At the MS-PBEl level, tetragonal Mn5Ta4Y (P4/mmm, #123) shows a total spin moment of 0.00 μB/formula unit.